Calculations on Lu4SiGe3O14 in R-3m with DFT (LDA) yield a mean electron mass of 0.35 electron masses.

Calculations on monoclinic CaY2Se4 in P2/m with r²SCAN+rVV10 yield a mean electron mass of 0.44 electron masses.

With r²SCAN+rVV10, we obtain for rhombohedral CrZr6I12 in R-3 a mean electron mass of 2.20 electron masses.

Calculations on trigonal KCaSbI6 in P312 with DFT-r2SCAN yield a mean electron mass of 1.12 electron masses.